crystal & symmetry & method & remark & total spin moment [μB/formula unit] \\
\hline
BaAgPuO5 & C2/c & r2SCAN+U & - & 0.00 \\
Na2Pb(BO3)2 & R-3 & r2SCAN & - & 0.00 \\
MgZr2N3 & C2/c & r2SCAN & - & 0.00 \\
ScInGaCrO6 & R3 & HSE06 & another spin order may be lower & 3.0 \\
Pd8Ni3Pt & P1 & HSE06 & another spin order may be lower & 6.37 \\
Ba2SrIrO6 & Fm-3m & PBE & not the ground state & 2.66 \\
Ca3AlO & Pm-3m & r2SCAN & the magnetic order is undecided & 0.51 \\
manganese(II) telluride (MnTe) & Cmcm & rev-vdW-DF2 & - & 0.00 \\
La3CuSiSe7 & P63 & r2SCAN+rVV10 & - & 0.00 \\
Ba2CuSnS5 & Cmc21 & r2SCAN+rVV10 & - & 0.00 \\
ZnSnSb2 & P-4m2 & r2SCAN+rVV10 & - & 0.00 \\
CsPb3 & P63/mmc & PBEsol & - & 0.00 \\